DFT results

With r²SCAN, we obtain for SnO2 (space group Cc) a mean distance from the Sn site to its 4 nearest neighbours of 1.944 Å.